Computed values

Cs<sub>2</sub>GdAu<sub>7</sub> [Cmcm, #63] by PBE+U (remark: another spin order may be lower) -> total magnetic moment 7.16 μB/formula unit
MnAcO<sub>3</sub> [Pm-3m, #221] by DFT (r2SCAN) -> magnetic moment 4.0 μB per formula unit
LaCBr [C2/m, #12] by DFT (r2SCAN) -> net magnetic moment 0.00 μB/formula unit
I3Br [P-1] by r²SCAN+rVV10 -> magnetic moment per formula unit 0.00 μB